Simulation summary

| Formula | Symmetry | System | Theory | Remark | Surface energy σ [J/m2] |
|---|---|---|---|---|---|
| In$_2$NbTa$_2$Se$_6$ | R32, rhombohedral | (10-11) surface plane, film 10.1 angstroms in thickness | HSE06 | doubtful: it includes the strain energy of another functional's geometry | 0.87 |
| Ag$_2$ZrSe$_2$O$_6$F$_2$ | Cmce, orthorhombic | (021) surface plane, terminated by half a plane of Ag$_2$Se$_4$ over O | r2SCAN | - | 0.61 |
| Al$_3$RuSc$_2$ | P6$_3$/mmc, hexagonal | (11-20) surface plane | r2SCAN | - | 1.64 |
| Dy2O2(SO4) | C2/c | (310) surface, ending in O over 4 O | r2SCAN | - | 0.77 |
| Li2ZnSe2 | Pmm2 | (101) surface | r2SCAN+rVV10 | may be polar | 0.57 |
| NaBC4O8 | Cmcm | (101) surface, ending in half a plane of O over half a plane of O, half a plane of C, half a plane of NaB, half a plane of C, half a plane of O, half a plane of O and 2 O | r2SCAN | - | 0.15 |
| SnMg$_4$Sb | P4/mmm, tetragonal | (101) surface plane, film 11.8 angstroms in thickness | PBEsol | - | 0.51 |
| Cu$_5$Sm$_4$P$_7$ | I-42m, tetragonal | (101) surface plane | r2SCAN+rVV10 | - | 1.15 |